Q: What does r2SCAN with HSE06's opening give for amorphous SiO2/largely crystalline HfO2 with an oxide layer of 75% Pr and 25% P (remark: a learned potential made the glass; 4f levels left out)?
A: The calculated slab bandgap is 4.954 eV.

Q: What does r2SCAN with HSE06's opening give for amorphous SiO2/predominantly crystalline HfO2 with an oxide layer of 75% molybdenum and 25% indium (remark: a learned potential made the glass)?
A: The calculated slab bandgap is 3.125 eV.